{"compound": "Mg2MnRuAs2", "space_group": "Ibam", "method": "r2SCAN", "bare plasma frequency ω_pl [eV]": 1.57, "root-mean-square Fermi velocity [×10⁵ m/s]": 2.26, "ρ·λ [×10⁻¹⁶ Ω m²]": 49.4, "ħω_p,min [eV]": 1.01, "maximum plasma frequency [eV]": 1.84, "ρλ along the most favorable axis [×10⁻¹⁶ Ω m²]": 32.1}
{"compound": "Mg3Hf2ZrIr3In3", "space_group": "Imm2", "method": "HSE06", "highest phonon frequency at q = 0 for the cell used in the calculation [cm-1]": 314.2, "ΔE_mix vs. F-43m MgZrIrIn and F-43m MgHfIrIn [meV atom⁻¹]": -0.400}
{"compound": "stibnite (Sb2S3)", "system": "W at the Sb position (5-fold site), 1/16 substitution", "method": "HSE06", "remark": "doubtful: it includes the strain energy of another functional's geometry", "substitution energy E_sub [eV]": 0.91}
{"compound": "BaV2P2", "space_group": "I4/mmm", "system": "As at the P position, 1/10 substitution", "method": "r2SCAN", "unit-cell edge length a [angstrom]": 3.822, "c lattice constant [angstrom]": 13.62, "mean dopant–neighbour distance over the 4 closest atoms [angstrom]": 2.485, "relative change in mean atomic volume [%]": 0.764}
{"compound": "Mg2TeSe", "space_group": "Cm", "system": "Cr at the Mg position, Wyckoff site 2a, x = 0.23, y = 0, z = 0.74", "method": "r²SCAN+rVV10 with HSE06 band edges", "(+/0) charge transition level above the VBM [eV]": 0.79, "(+/0) charge transition level below the CBM [eV]": 2.22, "(0/-) charge transition level above the VBM [eV]": 2.09, "(0/-) charge transition level below the CBM [eV]": 0.92}
{"compound": "bixbyite Y2O3", "system": "with r2SCAN cell and atomic positions", "method": "B3LYP", "calculated bandgap energy [eV]": 6.08, "expt.": "band gap = 5.6 eV (cubic)"}
{"compound": "Ca3ZnGe3", "space_group": "C2/m", "method": "r2SCAN", "mean Bader charge on calcium atoms [e]": 1.35, "mean Bader charge on zinc atoms [e]": -0.14, "mean Bader charge on germanium atoms [e]": -1.30}
{"compound": "Ir3Te2Se6", "space_group": "R-3", "method": "r2SCAN", "bulk modulus K [GPa]": 85}